{"formula": "Ag2Mg2Sn2Sr", "sg": "R-3m, rhombohedral", "xc": "DFT-r2SCAN", "modulus of rigidity [GPa]": 27.4, "elastic modulus [GPa]": 69.2, "Poisson ratio": 0.26, "mass per unit volume [g/cm³]": 5.75, "bulk modulus B [GPa]": 47.4, "universal anisotropy index A^U": 1.9}
{"formula": "La2O8RhRu", "sg": "P-1, triclinic", "xc": "DFT-r2SCAN", "modulus of rigidity [GPa]": 44.7, "elastic modulus [GPa]": 115, "Poisson ratio": 0.29, "mass per unit volume [g/cm³]": 5.97, "bulk modulus B [GPa]": 74.3, "universal anisotropy index A^U": 2.7}
{"formula": "Li2PdGa", "sg": "F-43m", "xc": "DFT-r2SCAN", "modulus of rigidity [GPa]": 30.2, "elastic modulus [GPa]": 79.8, "Poisson ratio": 0.32, "mass per unit volume [g/cm³]": 5.71, "bulk modulus B [GPa]": 75.0, "universal anisotropy index A^U": 3.3}
{"formula": "ordered TaW0.2Mo0.8", "sg": "P4/mmm, tetragonal", "xc": "DFT-r2SCAN", "modulus of rigidity [GPa]": 78.1, "elastic modulus [GPa]": 212, "Poisson ratio": 0.36, "mass per unit volume [g/cm³]": 14.7, "bulk modulus B [GPa]": 244, "universal anisotropy index A^U": 0.45}
{"formula": "CuMoO6Te", "sg": "P21212, orthorhombic", "xc": "r2SCAN+rVV10", "modulus of rigidity [GPa]": 35.5, "elastic modulus [GPa]": 90.3, "Poisson ratio": 0.27, "mass per unit volume [g/cm³]": 5.53, "bulk modulus B [GPa]": 59.8, "universal anisotropy index A^U": 1.2}
{"formula": "calcium dioxide", "sg": "Pa-3, cubic", "xc": "r2SCAN+rVV10", "modulus of rigidity [GPa]": 14, "elastic modulus [GPa]": 40}
{"formula": "FeGa2O4", "sg": "I41/amd, tetragonal", "xc": "r2SCAN+U", "modulus of rigidity [GPa]": 70.3, "elastic modulus [GPa]": 188, "Poisson ratio": 0.34, "mass per unit volume [g/cm³]": 5.82, "bulk modulus B [GPa]": 191, "universal anisotropy index A^U": 1.3}
{"formula": "BeS2Zn", "sg": "Pmc21, orthorhombic", "xc": "DFT-r2SCAN", "modulus of rigidity [GPa]": 48.4, "elastic modulus [GPa]": 122, "Poisson ratio": 0.26, "mass per unit volume [g/cm³]": 3.41, "bulk modulus B [GPa]": 86.6, "universal anisotropy index A^U": 0.18}
{"formula": "TlPb3Se4", "sg": "Cmmm", "xc": "r2SCAN+rVV10", "modulus of rigidity [GPa]": 20, "elastic modulus [GPa]": 53}
{"formula": "Rh3Y", "sg": "P63/mmc, hexagonal", "xc": "DFT-r2SCAN", "modulus of rigidity [GPa]": 69, "elastic modulus [GPa]": 185}
{"formula": "AsBi2Sc2Sr2", "sg": "I4/mmm, tetragonal", "xc": "r2SCAN+rVV10", "modulus of rigidity [GPa]": 27.6, "elastic modulus [GPa]": 69.3, "Poisson ratio": 0.25, "mass per unit volume [g/cm³]": 5.79, "bulk modulus B [GPa]": 46.8, "universal anisotropy index A^U": 1.4}
{"formula": "Nb8TaTi2", "sg": "C2/m, monoclinic", "xc": "DFT-r2SCAN", "modulus of rigidity [GPa]": 23.1, "elastic modulus [GPa]": 66.0, "Poisson ratio": 0.43, "mass per unit volume [g/cm³]": 8.63, "bulk modulus B [GPa]": 161, "universal anisotropy index A^U": 4.6}
{"formula": "Ag2As3O12TlZn2", "sg": "C2/c, monoclinic", "xc": "DFT-r2SCAN", "modulus of rigidity [GPa]": 34, "elastic modulus [GPa]": 92}
{"formula": "Cr3Ni12Zn", "sg": "P4/mmm, tetragonal", "xc": "DFT-r2SCAN", "modulus of rigidity [GPa]": 97, "elastic modulus [GPa]": 249}
{"formula": "AlMgZnZr", "sg": "Pmmm, orthorhombic", "xc": "DFT-r2SCAN", "modulus of rigidity [GPa]": 64.2, "elastic modulus [GPa]": 155, "Poisson ratio": 0.21, "mass per unit volume [g/cm³]": 4.78, "bulk modulus B [GPa]": 88.6, "universal anisotropy index A^U": 0.50}
{"formula": "Ba2YReO6", "sg": "Fm-3m", "xc": "DFT-r2SCAN", "modulus of rigidity [GPa]": 68.1, "elastic modulus [GPa]": 178, "Poisson ratio": 0.31, "mass per unit volume [g/cm³]": 7.28, "bulk modulus B [GPa]": 154, "universal anisotropy index A^U": 0.08}
{"formula": "CuMgPdZr", "sg": "F-43m, cubic", "xc": "DFT-r2SCAN", "modulus of rigidity [GPa]": 38.6, "elastic modulus [GPa]": 105, "Poisson ratio": 0.35, "mass per unit volume [g/cm³]": 7.07, "bulk modulus B [GPa]": 120, "universal anisotropy index A^U": 0.24}
{"formula": "Cu2Na2S4Zr", "sg": "C2/m, monoclinic", "xc": "DFT-r2SCAN", "modulus of rigidity [GPa]": 22.8, "elastic modulus [GPa]": 60.0, "Poisson ratio": 0.31, "mass per unit volume [g/cm³]": 3.91, "bulk modulus B [GPa]": 52.7, "universal anisotropy index A^U": 3.0}
{"formula": "As3Cd4Na", "sg": "R-3m, rhombohedral", "xc": "DFT-r2SCAN", "modulus of rigidity [GPa]": 21.0, "elastic modulus [GPa]": 53.7, "Poisson ratio": 0.28, "mass per unit volume [g/cm³]": 5.90, "bulk modulus B [GPa]": 38.1, "universal anisotropy index A^U": 0.50}
{"formula": "Ni2Pt", "sg": "Immm", "xc": "DFT-r2SCAN", "modulus of rigidity [GPa]": 92.1, "elastic modulus [GPa]": 243, "Poisson ratio": 0.32, "mass per unit volume [g/cm³]": 14, "bulk modulus B [GPa]": 227, "universal anisotropy index A^U": 0.63}
{"formula": "PtGaAl", "sg": "F-43m", "xc": "DFT-r2SCAN", "modulus of rigidity [GPa]": 33, "elastic modulus [GPa]": 93}
{"formula": "FeCo2Pd2Pt", "sg": "Cmmm", "xc": "DFT-r2SCAN", "modulus of rigidity [GPa]": 80, "elastic modulus [GPa]": 210}
{"formula": "Be7S4Se10Zn7", "sg": "Fdd2, orthorhombic", "xc": "DFT-r2SCAN", "modulus of rigidity [GPa]": 44, "elastic modulus [GPa]": 110}
{"formula": "C10H18CdO9", "sg": "C2/c", "xc": "r2SCAN+rVV10", "modulus of rigidity [GPa]": 8.3, "elastic modulus [GPa]": 21.4, "Poisson ratio": 0.29, "mass per unit volume [g/cm³]": 1.95, "bulk modulus B [GPa]": 14.9, "universal anisotropy index A^U": 1.2}
{"formula": "C6H5AsN2S2", "sg": "P-1, triclinic", "xc": "r2SCAN+rVV10", "modulus of rigidity [GPa]": 4.5, "elastic modulus [GPa]": 12.1, "Poisson ratio": 0.33, "mass per unit volume [g/cm³]": 2.03, "bulk modulus B [GPa]": 11.5, "universal anisotropy index A^U": 4.3}
{"formula": "orthorhombic LaInO3", "sg": "Pnma", "xc": "r2SCAN+rVV10", "modulus of rigidity [GPa]": 61, "elastic modulus [GPa]": 163}
{"formula": "C16H18Cu3N2O18P4", "sg": "P-1, triclinic", "xc": "r2SCAN+rVV10", "modulus of rigidity [GPa]": 14.8, "elastic modulus [GPa]": 38.1, "Poisson ratio": 0.29, "mass per unit volume [g/cm³]": 2.36, "bulk modulus B [GPa]": 21.5, "universal anisotropy index A^U": 7.0}
{"formula": "PdSe2", "sg": "Pa-3", "xc": "DFT-r2SCAN", "modulus of rigidity [GPa]": 13.7, "elastic modulus [GPa]": 39.2, "Poisson ratio": 0.43, "mass per unit volume [g/cm³]": 7.24, "bulk modulus B [GPa]": 91.1, "universal anisotropy index A^U": 5.1, "experimental value": "PdSe2 (distorted pyrite-type orthorhombic, Pbca): density = 6.77 g/cm³"}
{"formula": "As8AuPd3", "sg": "R-3, rhombohedral", "xc": "DFT-r2SCAN", "modulus of rigidity [GPa]": 57.2, "elastic modulus [GPa]": 148, "Poisson ratio": 0.29, "mass per unit volume [g/cm³]": 8.24, "bulk modulus B [GPa]": 117, "universal anisotropy index A^U": 0.67}
{"formula": "B2NbTi", "sg": "Amm2, orthorhombic", "xc": "DFT-r2SCAN", "modulus of rigidity [GPa]": 199, "elastic modulus [GPa]": 469}
{"formula": "scandium trifluoride", "sg": "Pnna, orthorhombic", "xc": "DFT-r2SCAN", "modulus of rigidity [GPa]": 8, "elastic modulus [GPa]": 22}
{"formula": "F48Ga7ReTa8", "sg": "P1, triclinic", "xc": "DFT-r2SCAN", "modulus of rigidity [GPa]": 7, "elastic modulus [GPa]": 16}